Calculated properties

When Nb4SiSb4 in I4/m is calculated with DFT (LDA), the average volume per atom is 20 Å³/atom.
We ran r²SCAN + SOC on holes in NaClO3 in P213 (remark: The holes are so heavy that they may hop rather than move in bands, which the calculation assumes) and found that its thermoelectric power (TEP) at 600 K with doping of 1e+18 per cubic centimetre is 838 μV/K, its thermoelectric power (TEP) at 600 K with doping of 1e+19 per cubic centimetre is 640 μV/K, its thermoelectric power (TEP) at 600 K with doping of 1e+20 per cubic centimetre is 441 μV/K and its thermoelectric power (TEP) at 600 K with doping of 1e+21 per cubic centimetre is 239 μV/K.
We ran DFT-r2SCAN on NiAs-type BeTe and found that its EFG V_zz (Be) is 0.08 ×10²¹ V/m², its asymmetry parameter of the electric field gradient at Be is 0.00, its Be NQCC (absolute value) is 0.109 MHz and its highest pure quadrupole resonance frequency of beryllium is 0.054 MHz.
When YScZn₂ in Fm3̄m, No. 225 is calculated with DFT-r2SCAN, the average volume per atom is 21 Å³/atom.
When VFe₄Rh in Cmmm, No. 65 is calculated with r²SCAN + SOC, the m_orb(V) for M ∥ c is -0.027 Bohr magnetons and the orbital moment μ_L of V for b-axis magnetisation is -0.020 Bohr magnetons.
We ran DFT-r2SCAN on Ta₄FeZn in P4/mcc, No. 124 and found that its EFG V_zz (Ta) is 11.6 ×10²¹ V/m², its asymmetry parameter of the electric field gradient at Ta is 0.16, its Ta NQCC (absolute value) is 891 MHz, its highest pure quadrupole resonance frequency of tantalum is 191 MHz, its EFG V_zz (Fe) is 0.44 ×10²¹ V/m² and its asymmetry parameter of the electric field gradient at Fe is 0.00.
We ran DFT-r2SCAN on Pd3Bi2Sb in Cmcm and found that its occupation n_4d per Pd atom is 9.3, its centroid of the occupied Pd 4d PDOS (E_F = 0) is -3.26 eV, its occupation n_6s per Bi atom is 1.8, its centroid of the occupied Bi 6s PDOS (E_F = 0) is -11.02 eV, its occupation n_6p per Bi atom is 3.1 and its centroid of the occupied Bi 6p PDOS (E_F = 0) is -3.26 eV.
We ran r²SCAN+rVV10 on Sr₂Ca₂SbAsO in I4mm, No. 107 and found that its Ca–O nearest-neighbor distance is 2.34 Å, its Sr–O nearest-neighbor distance is 2.59 Å, its Ca–As nearest-neighbor distance is 3.14 Å and its Ca–Sb nearest-neighbor distance is 3.27 Å.
We ran DFT-r2SCAN on ordered Ba₀.₅Ca₀.₅SeO₄ in R3̄, No. 148 and found that its vibrational free energy F_vib at T = 50 K is 68 meV atom⁻¹, its vibrational free energy F_vib at T = 100 K is 66 meV atom⁻¹, its vibrational free energy F_vib at T = 200 K is 53 meV atom⁻¹, its vibrational free energy F_vib at T = 298 K is 32 meV atom⁻¹, its vibrational free energy F_vib at T = 600 K is -66 meV atom⁻¹ and its vibrational free energy F_vib at T = 1000 K is -251 meV atom⁻¹.
We ran r²SCAN+rVV10 on La4Bi2SbP in P2/m and found that its mean atoms-in-molecules (AIM) basin volume for La is 24.3 Å3, its mean atoms-in-molecules (AIM) basin volume for Bi is 45.8 Å3, its mean atoms-in-molecules (AIM) basin volume for Sb is 43.5 Å3 and its mean atoms-in-molecules (AIM) basin volume for P is 36.8 Å3.
When mobile electrons in Ag₂Sc₂HfS₆ in P3̄1m, No. 162 is calculated with r²SCAN + SOC (remark: The undoped crystal's own electrons and holes change the coefficient by 10 μV/K or more up to 10¹⁸ per cm³ at 900 K, and the second set's often at heavier doping and lower temperature too. Those values hang on the gap, and on giving electrons and holes the same relaxation time. r2SCAN usually makes a gap too narrow. HSE06 gives these bands a gap of 1.82 eV), the thermoelectric power (TEP) at 600 K with doping of 1e+18 per cubic centimetre is -651 μV/K, the thermoelectric power (TEP) at 600 K with doping of 1e+19 per cubic centimetre is -454 μV/K, the thermoelectric power (TEP) at 600 K with doping of 1e+20 per cubic centimetre is -261 μV/K and the thermoelectric power (TEP) at 600 K with doping of 1e+21 per cubic centimetre is -99 μV/K.
When Ca₂MoO₄ in Pbca, No. 61 is calculated with r²SCAN+U, the √⟨u²⟩ per Cartesian component for Ca at 298 K is 0.084 Å, the √⟨u²⟩ per Cartesian component for Mo at 298 K is 0.060 Å and the √⟨u²⟩ per Cartesian component for O at 298 K is 0.086 Å.